At the r2SCAN meta-GGA level, Rb2LiCoH6 (P-3m1) shows an E_above_hull of 0.0 meV/atom, an atomisation energy per atom of 2.55 eV per atom and a mass density of 2.90 g/cm³.
According to r2SCAN meta-GGA, Sr2Ag6GaAl (C2/m) has a spectral width of the hyperbolic regime of 0.00 eV and a mean imaginary dielectric constant ε₂ due to interband transitions at wavelengths of 800 to 2500 nm of 47.
According to HSE06 hybrid DFT, Ge on Be's site in BeGeAs2 (I-42d) (remark: further charges may be stable) has a double donor level (2+/+) above E_v of 1.17 eV, a double donor level (2+/+) below E_c of 0.13 eV, a donor level (+/0) above E_v of 1.26 eV and a donor level (+/0) below E_c of 0.03 eV.
At the r2SCAN meta-GGA level, Na3Tl3RuO8 (C2/m) shows a volume of 14.0 Å^3/atom.
According to r²SCAN+rVV10, Y2PTe (R-3m) has an elastic tensor component C11 of 145 GPa, an elastic tensor component C12 of 37.6 GPa, an elastic tensor component C13 of 53.4 GPa, an elastic tensor component C33 of 131 GPa, an elastic tensor component C44 of 65.5 GPa and an elastic tensor component C14 of 21.9 GPa.
According to r²SCAN+D3(BJ), VReS3Se (P3m1) (cell parameters taken from WReS3Se) (remark: doubtful: the cells may be in different spin or electronic states, so their differences needn't come from the stated change) has a lowest optical-branch frequency at the BZ center (negative for an imaginary mode) of 25.97 cm-1.
According to r²SCAN + SOC, Hf2Pd2InBi (I-42d) (remark: The undoped crystal's own electrons and holes change the coefficient by 10 μV/K or more up to 10¹⁹ per cm³ at 600 K and up to 10²⁰ at 900 K, and the second set's often at heavier doping and lower temperature too. Those values, of which some even have their sign reversed, hang on the gap, and on giving electrons and holes the same relaxation time. HSE06 gives these bands a gap of 0.46 eV) has an intrinsic S_aa(300 K) of -147 uV/K, an intrinsic S_aa(600 K) of -54 uV/K, an intrinsic S_aa(900 K) of -42 uV/K, an intrinsic Seebeck coefficient along the c axis at 300 K of -36 uV/K, an intrinsic Seebeck coefficient along the c axis at 600 K of -44 uV/K and an intrinsic Seebeck coefficient along the c axis at 900 K of -30 uV/K.
At the r²SCAN+U level, TiV2O7 (Pa-3) shows a magnetic moment per atom of 0.00 μB per atom.
At the HSE06 + SOC level, the AlGaAs (Al content 81.25%)/AlGaAs (Al content 37.5%) interface grown on AlAs0.9375P0.0625(110) shows a conduction-band edge of the second layer above that of the first layer of 0.0979 eV, a valence-band edge of the first layer above that of the second layer of -0.253 eV, a computed E_g(first layer) of 1.96 eV and a computed E_g(second layer) of 1.81 eV.
According to r²SCAN+rVV10, a sheet of ordered W0.5Mo0.5S0.5Se1.5 (remark: doubtful) has an electron affinity (EA) of 4.07 eV.
At the HSE06 hybrid DFT level, Cd3GeS3Te (Amm2) ((001) in-plane biaxial strain of -4.5%, no out-of-plane cell relaxation) shows a mean NN distance of 2.530 Å, a shortest bond length from Te to its first coordination sphere of 2.734 Å and a largest Te–ligand distance in the first coordination shell of 2.764 Å.
At the r²SCAN+rVV10 level, a-Ge–Se (46 at.% Ge and 54 at.% Se) (remark: a learned potential made the glass; this method failed its lab check; its conductivities tend to be low) shows a κ_AF(600 K) of 0.197 W/m·K.
According to r2SCAN meta-GGA, monoclinic ZrO2 (P21/c) has a shear modulus G of 91.6 GPa and a Young's modulus E of 237 GPa. When it is measured, the shear modulus is 96 GPa (monoclinic, polycrystal, 298 K) and the Young's modulus is 250 GPa (monoclinic).
According to the single-layer tool (HSE06, on r²SCAN+rVV10's structure), SrBiGe(OH)Se3 (C2/m) has a free-standing single-layer band gap calculated with the HSE06 hybrid functional of 0.90 eV.
At the r2SCAN meta-GGA level, V4InGeC2 (P-6m2) shows a magnitude of C_Q(Ge) of 82.8 MHz, a highest nuclear quadrupole resonance frequency of germanium of 13.8 MHz, an electric field gradient V_zz at C of 0.07 ×10²¹ V/m² and an EFG asymmetry parameter η at the C site of 0.00.
At the PET-OMAD-S (machine-learned potential) level, L12 Pd3Sn (Pm-3m) shows a lowest optical-branch frequency at the BZ center (negative for an imaginary mode) of 114.2 cm-1.